DFT results

Task: estimate the DFT (LDA) result for a dilute Mg solute in MgTi35 (space group P-6m2).
Answer: heat of solution of the dopant 0.50 eV, heat of solution of the dopant at saturation 0.50 eV, change of volume by one atom of the dopant 2.6 Å³ and binding energy of the dopant with a vacancy 0.07 eV

Q: What does DFT (r2SCAN) give for Ge at infinite dilution in ordered TiGe0.0625Si1.9375 (space group C2, #5)?
A: The heat of solution of the dopant is 0.32 eV, the heat of solution of the dopant at saturation is 0.32 eV, the change of volume by one atom of the dopant is 2.6 Å³ and the binding energy of the dopant with a vacancy is 0.15 eV.